{"formula": "rubidium sodium indium iodide (Rb2NaInI4)", "sg": "P2/m, #10", "case": "Tl at the In position (Tl(In)), 1-in-4 replacement", "xc": "r2SCAN+D4", "remark": "doubtful: it includes the strain energy of another functional's geometry", "substitution energy [eV]": -0.52}
{"formula": "H-phase AlCTi2", "case": "Pt at the Al position (Pt(Al)), 1-in-8 replacement", "xc": "PBEsol", "substitution energy [eV]": -0.11}
{"formula": "indium aluminum arsenide (InAl2As3)", "sg": "Cc, #9", "case": "Ti at the Al position (Ti(Al)) (site 1 of 2), 1-in-12 replacement", "xc": "LDA", "remark": "doubtful: it includes the strain energy of another functional's geometry", "substitution energy [eV]": 1.10}
{"formula": "titanium cobalt germanide (TiCoGe)", "sg": "Pnma, #62", "case": "Al at the Ge position (Al(Ge)), 1-in-8 replacement", "xc": "PBEsol", "substitution energy [eV]": 0.91}
{"formula": "Cu2ZnSnO4", "sg": "C2/m", "case": "Cd substituting for Zn, 1 in 4", "xc": "PBEsol", "substitution energy [eV]": 0.78}
{"formula": "B2 ZnZr", "case": "Ga at the Zn position (Ga(Zn)), 1-in-16 replacement", "xc": "r2SCAN+D3(BJ)-ATM", "substitution energy [eV]": -0.53}
{"formula": "SrAg4Zn", "sg": "P-6m2", "case": "Pd substituting for Ag (8-fold site), 1 in 24", "xc": "AM05", "remark": "doubtful: it includes the strain energy of another functional's geometry", "substitution energy [eV]": -0.58}
{"formula": "L21 AlNbRu2", "case": "Pb at the Nb position (Pb(Nb)), 1-in-8 replacement", "xc": "PET-MAD-S 1.6 (machine-learned potential)", "substitution energy [eV]": 2.75}
{"formula": "Hf2SSe5Ti", "sg": "P3m1, #156", "case": "As at the S position (As(S)), 1-in-4 replacement", "xc": "r2SCAN-L", "remark": "doubtful: it includes the strain energy of another functional's geometry", "substitution energy [eV]": 2.66}
{"formula": "strontium magnesium chromium nitride (SrMg2CrN4)", "sg": "Pmn21, #31", "case": "S at the N position (S(N)) (site 1 of 3), 1-in-16 replacement", "xc": "MACE-MPA-0 (machine-learned potential)", "substitution energy [eV]": -0.38}
{"formula": "chalcopyrite AgGaSe2", "sg": "I-42d, #122", "case": "Cu at the Ga position (Cu(Ga)), 1-in-8 replacement", "xc": "r2SCAN+D4", "remark": "doubtful: it includes the strain energy of another functional's geometry", "substitution energy [eV]": 2.18}
{"formula": "GeP3Te4Y8", "sg": "R-3m, #166", "case": "Br at the Te position (Br(Te)) (site 1 of 2), 1-in-8 replacement", "xc": "r2SCAN", "substitution energy [eV]": 0.32}